DFT results

Cs2NaFeCl6 double perovskite [Fm-3m] was studied in mBEEF (remark: other calculations of this phase find no net moment), where its magnetic moment per formula unit equals 5.0 μB.
Within PBE, Ti3Si [Pm-3m] is found to have a net magnetic moment of 0.00 μB/formula unit.
KPd4Se2Br4 [P-42m] was studied in r²SCAN, where its net magnetic moment equals 0.00 μB/formula unit.
CuMoF6 [R-3] was studied in AM05+U (remark: another spin order may be lower), where its magnetic moment equals 1.00 μB per formula unit.
K2MgNpSe4 [P2/m] was studied in r2SCAN+rVV10, where its magnetic moment equals 0.00 μB per formula unit.
TaWB2 [Amm2] was studied in r²SCAN, where its net magnetic moment equals 0.00 μB per formula unit.
Within r²SCAN, CoTi2S4 [C2/m] is found to have a total spin moment of 0.00 μB per formula unit.
Within r2SCAN+rVV10, Ba4Au2BiSb [P4/mmm] is found to have a total magnetic moment of 0.00 μB per formula unit.
Within r²SCAN, Ag10CoPb3O12 [C2] (remark: another spin order may be lower) is found to have a total magnetic moment of 3.72 μB per formula unit.
Mg5Pd2Pt4Hg [P4/mmm] was studied in r²SCAN, where its total magnetic moment equals 0.00 μB per formula unit.
Fe2VAl [P4/mmm] was studied in r²SCAN, where its magnetic moment equals 0.00 μB per formula unit.
Within PBEsol, Co2AgNi2Al5 [Amm2] (remark: another spin order may be lower) is found to have a net moment of 0.56 μB/formula unit.
Zn4TeS3 [P-43m] was studied in r²SCAN, where its total magnetic moment equals 0.00 μB per formula unit.
VAsO4 [I41md] was studied in r2SCAN+U, where its magnetic moment equals 0.00 μB per formula unit.
Rb3Au3As2 [R-3m] was studied in r²SCAN, where its total spin moment per formula unit equals 0.00 μB.
Mn2AuGa [P4/mmm] was studied in r²SCAN, where its net magnetic moment equals 0.00 μB/formula unit.
Within HSE06, LuMnNO [P4/mmm] (remark: not the ground state) is found to have a magnetic moment of 5.0 μB/formula unit.
alpha-strontium cyanamide [Pnma] was studied in HSE06, where its net moment per formula unit equals 0.00 μB.
Within r²SCAN, LiTcO3 [Pm-3m] is found to have a net moment m per formula unit of 0.00 μB.
Within r²SCAN, NpSbS [P4/nmm] (remark: another spin order may be lower) is found to have a total spin moment of 4.00 μB per formula unit.
Within r2SCAN+rVV10, Ac3SnSe2 [C2/c] is found to have a total spin moment of 0.00 μB/formula unit.
Within PBEsol, LiCuMgS2 [P3m1] is found to have a magnetic moment of 0.00 μB per formula unit.
Within vdW-DF2, Sc5Sn3 [P63/mcm] is found to have a magnetic moment of 0.00 μB/formula unit.
Within r²SCAN, Sm3Ge6N11 [P4bm] (remark: 4f moments left out) is found to have a total magnetic moment of 0.00 μB per formula unit.
Within TPSS, CoRu [Pm-3m] (remark: another spin order may be lower) is found to have a net moment m per formula unit of 1.81 μB.
Within r²SCAN, iron(II) oxide (FeO) [P42/mmc] (remark: not the ground state) is found to have a net moment per formula unit of 3.89 μB.
V2Ni3P3 [Amm2] was studied in r²SCAN, where its total spin moment equals 0.00 μB/formula unit.
ThAu2InAl [P4/nmm] was studied in r²SCAN, where its magnetic moment equals 0.00 μB per formula unit.
Within rev-vdW-DF2, Zr3Po3I2Cl12 [P2] is found to have a net moment per formula unit of 0.00 μB.
WIr2Co [Amm2] was studied in HSE06 (remark: other calculations of this phase find no net moment), where its magnetic moment equals 1.65 μB/formula unit.
Within r2SCAN+rVV10, K2Ce2VS6 [C2/m] is found to have a magnetic moment per formula unit of 3.00 μB.
Within r²SCAN, MgHf2N [Cmcm] is found to have a total magnetic moment per formula unit of 0.00 μB.